Within PET-OMAD-S (machine-learned potential), cubic Al [Fm-3m] is found to have a cell volume V of 64.72 Å³, a number of atoms in the cell of 4 and a volume per atom of 16.18 Å³. Within r2SCAN+U, tetragonal KU$_2$O$_6$ [P4bm] is found to have a unit cell volume (Z = 2) of 304.6 Å³. Within PBEsol, monoclinic InAg$_2$Sb [P2$_1$/m] is found to have a volume of the unit cell (Z = 2) of 169.7 Å³. Within r2SCAN, orthorhombic ZrCrSb [Pnma] is found to have a volume of the conventional unit cell of 239.4 Å³ and a number of formula units Z of 4.